Computed values

According to r2SCAN, V3AlC (Cmcm) has an average net Bader charge per V atom of 0.81 e, an average net Bader charge per Al atom of -0.52 e and an average net Bader charge per C atom of -1.91 e.

At the r2SCAN level, Sn₃GaSr₂ (Pmm2, no. 25) shows an interband imaginary permittivity ε″ at 3 eV of 11 and an interband imaginary permittivity ε″ at 5 eV of 6.0.

According to r2SCAN, ZnPtSrGe₂ (I4̄m2, no. 119) has a closest Pt–Ge contact distance of 2.55 Å, a closest Zn–Ge contact distance of 2.55 Å and a closest Sr–Ge contact distance of 3.31 Å.

According to r2SCAN+U, the (021) surface plane of V₆Fe₄Mg₃O₂₄ (P1̄, no. 2) (terminated by half a plane of O, with O, O, O, O, half a plane of O and O beneath) has a perpendicular relaxation of the outermost oxygen atoms away from the slab's central plane of 0.20 Å.

According to r2SCAN with HSE06 band edges, hafnium incorporated on the tantalum sublattice in monoclinic rubidium tantalate (Wyckoff position 4h (0, 0.19, 0.5)) has an unpaired electron number in the q = +2 state of 1, an unpaired electron number in the q = +1 state of 0.00, an unpaired electron number in the q = 0 state of 1 and an unpaired electron number in the q = -1 state of 0.00.

According to HSE06, B on C's site next to Si on C's site in 4H-SiC (P63mc) has a binding energy Eb for (B(C)–Si(C))[+] formed from B(C)[0] + Si(C)[+] (positive means attraction) of 1.51 eV, a binding energy Eb for (B(C)–Si(C))[0] formed from B(C)[0] + Si(C)[0] (positive means attraction) of 0.80 eV and a binding energy Eb for (B(C)–Si(C))[−] formed from B(C)[−] + Si(C)[0] (positive means attraction) of 0.04 eV.

According to r2SCAN+SOC, Mn3FeRh2 (P4/mmm) has a net magnetic moment μ of 2.53 Bohr magnetons per atom.

At the r2SCAN+U level, CrAlBi₂O₆ (R3, no. 146) shows an energy separation to the next valence band of the same spin of 0.01 eV.